First-principles data

rhombohedral Pd₂AgB [R3m] by r2SCAN meta-GGA => absorption cross section per unit volume of a small sphere in water from 400 to 700 nm 25 μm²/μm³, absorption cross section per unit volume of a small sphere in water from 700 to 1350 nm 6.2 μm²/μm³
hexagonal Pd₂HfSb [P6₃/mmc] by r2SCAN meta-GGA => absorption cross section per unit volume of a small sphere in water from 400 to 700 nm 12 μm²/μm³, absorption cross section per unit volume of a small sphere in water from 700 to 1350 nm 6.0 μm²/μm³
monoclinic TaRh₂Ir₈ [C2/m] by r2SCAN meta-GGA => absorption cross section per unit volume of a small sphere in water from 400 to 700 nm 8.3 μm²/μm³, absorption cross section per unit volume of a small sphere in water from 700 to 1350 nm 2.0 μm²/μm³
tetragonal La₂Ni₃ZnGa₄ [P4̄m2] by r2SCAN meta-GGA => absorption cross section per unit volume of a small sphere in water from 400 to 700 nm 21 μm²/μm³, absorption cross section per unit volume of a small sphere in water from 700 to 1350 nm 5.5 μm²/μm³
NiPdPt2 [P4/mmm] by r2SCAN meta-GGA => absorption cross section per unit volume of a small sphere in water from 400 to 700 nm 14 μm²/μm³, absorption cross section per unit volume of a small sphere in water from 700 to 1350 nm 2.5 μm²/μm³
tetragonal V₃Cr₂Mn [P4/mmm] by r2SCAN meta-GGA => absorption cross section per unit volume of a small sphere in water from 400 to 700 nm 7.1 μm²/μm³, absorption cross section per unit volume of a small sphere in water from 700 to 1350 nm 5.8 μm²/μm³
orthorhombic zirconium monosilicide (ZrSi) [Pnma] by r2SCAN meta-GGA => absorption cross section per unit volume of a small sphere in water from 400 to 700 nm 14 μm²/μm³, absorption cross section per unit volume of a small sphere in water from 700 to 1350 nm 5.3 μm²/μm³
rhombohedral CoNi [R3̄m] by r2SCAN meta-GGA => absorption cross section per unit volume of a small sphere in water from 400 to 700 nm 13 μm²/μm³, absorption cross section per unit volume of a small sphere in water from 700 to 1350 nm 3.4 μm²/μm³
orthorhombic PrYbSe₃ [Cmcm] by r2SCAN+rVV10 => absorption cross section per unit volume of a small sphere in water from 400 to 700 nm 4.2 μm²/μm³, absorption cross section per unit volume of a small sphere in water from 700 to 1350 nm 4.4 μm²/μm³
monoclinic dicopper antimonide (Cu₂Sb) [C2/m] by r2SCAN+rVV10 => absorption cross section per unit volume of a small sphere in water from 400 to 700 nm 17 μm²/μm³, absorption cross section per unit volume of a small sphere in water from 700 to 1350 nm 3.6 μm²/μm³
orthorhombic ZrPtGe [Pnma] by r2SCAN meta-GGA => absorption cross section per unit volume of a small sphere in water from 400 to 700 nm 11 μm²/μm³, absorption cross section per unit volume of a small sphere in water from 700 to 1350 nm 3.1 μm²/μm³
rhombohedral La₈SnBi₄Te₃ [R3̄m] by r2SCAN+rVV10 => absorption cross section per unit volume of a small sphere in water from 400 to 700 nm 11 μm²/μm³, absorption cross section per unit volume of a small sphere in water from 700 to 1350 nm 6.1 μm²/μm³
hexagonal Sr₃AuSn₃Bi₂ [P6̄2m] by r2SCAN+rVV10 => absorption cross section per unit volume of a small sphere in water from 400 to 700 nm 15 μm²/μm³, absorption cross section per unit volume of a small sphere in water from 700 to 1350 nm 8.7 μm²/μm³
tetragonal Mg₅PdIn₂Ga₂ [P4/mbm] by r2SCAN meta-GGA => absorption cross section per unit volume of a small sphere in water from 400 to 700 nm 11 μm²/μm³, absorption cross section per unit volume of a small sphere in water from 700 to 1350 nm 1.9 μm²/μm³
tetragonal LaNiIrSnP [P4/nmm] by r2SCAN meta-GGA => absorption cross section per unit volume of a small sphere in water from 400 to 700 nm 13 μm²/μm³, absorption cross section per unit volume of a small sphere in water from 700 to 1350 nm 4.0 μm²/μm³
hexagonal Mg₂PtGa₃ [P6₃/mmc] by r2SCAN meta-GGA => absorption cross section per unit volume of a small sphere in water from 400 to 700 nm 11 μm²/μm³, absorption cross section per unit volume of a small sphere in water from 700 to 1350 nm 4.1 μm²/μm³
trigonal lutetium(III) hydride (LuH₃) [P3̄c1] by r2SCAN meta-GGA => absorption cross section per unit volume of a small sphere in water from 400 to 700 nm 4.8 μm²/μm³, absorption cross section per unit volume of a small sphere in water from 700 to 1350 nm 0.05 μm²/μm³
orthorhombic HfNb₂As [Cmcm] by r2SCAN meta-GGA => absorption cross section per unit volume of a small sphere in water from 400 to 700 nm 12 μm²/μm³, absorption cross section per unit volume of a small sphere in water from 700 to 1350 nm 4.5 μm²/μm³
monoclinic Ti₂Te₃Se [Pm] by r2SCAN+rVV10 => absorption cross section per unit volume of a small sphere in water from 400 to 700 nm 14 μm²/μm³, absorption cross section per unit volume of a small sphere in water from 700 to 1350 nm 6.4 μm²/μm³
TiPdSn [P63/mmc] by r2SCAN meta-GGA => absorption cross section per unit volume of a small sphere in water from 400 to 700 nm 14 μm²/μm³, absorption cross section per unit volume of a small sphere in water from 700 to 1350 nm 5.2 μm²/μm³
triclinic Mg₂In₆Sn [P1̄] by r2SCAN meta-GGA => absorption cross section per unit volume of a small sphere in water from 400 to 700 nm 5.9 μm²/μm³, absorption cross section per unit volume of a small sphere in water from 700 to 1350 nm 1.5 μm²/μm³
orthorhombic TiTaSi [Fddd] by r2SCAN meta-GGA => absorption cross section per unit volume of a small sphere in water from 400 to 700 nm 12 μm²/μm³, absorption cross section per unit volume of a small sphere in water from 700 to 1350 nm 4.9 μm²/μm³
La3RuAl3Sn2 [P-62m] by r2SCAN meta-GGA => absorption cross section per unit volume of a small sphere in water from 400 to 700 nm 10 μm²/μm³, absorption cross section per unit volume of a small sphere in water from 700 to 1350 nm 4.5 μm²/μm³
rhombohedral InZr₄Te₈ [R3̄m] by r2SCAN+rVV10 => absorption cross section per unit volume of a small sphere in water from 400 to 700 nm 16 μm²/μm³, absorption cross section per unit volume of a small sphere in water from 700 to 1350 nm 5.5 μm²/μm³